First-principles data

DFT (PBEsol) predicts that MnFe₂Ge₃ (space group Cmmm, #65) (compare: mixture) has a band gap in PBEsol of 0.00 eV.